First-principles data

monoclinic intermetallic Mo4W5 (C2/m, no. 12) by PET-MAD-S 1.6 (machine-learned potential) → unit-cell volume 285.9 Å³, number of formula units Z 2, volume per atom 15.89 Å³
trigonal lithium praseodymium arsenide Li3PrAs2 (P-3m1, no. 164) by r2SCAN meta-GGA → unit-cell volume (6 atoms) 112.6 Å³, volume per atom 18.77 Å³
monoclinic GaAlAsSb (Cm, no. 8) by DFT (PBE) → unit-cell volume 427.5 Å³, number of atoms in the cell 16
rocksalt HfN by DFT (PBE) → unit-cell volume (8 atoms) 93.23 Å³, volume per atom 11.65 Å³
monoclinic intermetallic AuAg4Sn (C2/m, no. 12) by HSE06 hybrid DFT → unit-cell volume (Z = 2) 222.4 Å³, volume per atom 18.53 Å³
cubic intermetallic IrCu2Ti (F-43m, no. 216) by SevenNet-0 (machine-learned potential) → unit-cell volume (16 atoms) 217.0 Å³
tetragonal copper iron iodide Cu2FeI4 (I-42m, no. 121) by BEEF-vdW → unit-cell volume 470.0 Å³, number of formula units Z 2
trigonal intermetallic Li5Al4 (P-3m1, no. 164) by DFT (PBE) → unit-cell volume 144.3 Å³, number of formula units Z 1
cubic nickel palladium silicide NiPd3Si8 (Pm-3m, no. 221) by DFT (PBEsol) → unit-cell volume 182.0 Å³, number of atoms in the cell 12
Cu2TeS (P-4m2) by r2SCAN meta-GGA → unit-cell volume 82.60 Å³, number of formula units Z 1
cubic intermetallic U3Ni3Sn4 (I-43d, no. 220) by r2SCAN meta-GGA → unit-cell volume 841.2 Å³, number of atoms in the cell 40
orthorhombic intermetallic Ag2PdSn (Pmmn, no. 59) by DFT (PBEsol) → unit-cell volume 137.3 Å³, number of formula units Z 2